Computed values

tetragonal Y$_{2}$AuZn (#123) by r2SCAN → reflectance (λ = 450 nm) 42 %, reflectance (λ = 550 nm) 45 %, reflectance (λ = 633 nm) 51 %, reflectance (λ = 650 nm) 53 %